When MgZrMn₄ intermetallic in F4̄3m is calculated with MS0, the volume of the conventional unit cell (Z = 4) is 317.5 Å³ and the volume per atom is 13.23 Å³.
When MgAl2SiAs4 in Pmn21 is calculated with r²SCAN, the unit-cell volume (16 atoms) is 370.7 Å³ and the volume per atom is 23.17 Å³.
We ran GGA-PBEsol on WMnAl intermetallic in I4mm and found that its conventional cell volume is 79.77 Å³ and its number of formula units Z is 2.
When anatase HfO2 in I41/amd is calculated with r²SCAN, the unit cell volume (12 atoms) is 165.8 Å³ and the volume per atom is 13.82 Å³.
We ran MACE-MPA-0 (machine-learned potential) on SrHgPBr in Pmm2 and found that its unit cell volume (4 atoms) is 129.3 Å³.
When Ni₅Ga₂P (nickel gallium phosphide) in Pbam is calculated with GGA-PBE, the unit cell volume is 186.4 Å³ and the number of formula units Z is 2.
We ran r²SCAN+U on Co₃F₄ (cobalt fluoride) in Fd3̄m and found that its cell volume (56 atoms) is 702.2 Å³.
We ran DFT-LDA on lead chromate in P2₁/c and found that its cell volume V (24 atoms) is 329.8 Å³ and its volume per atom is 13.74 Å³.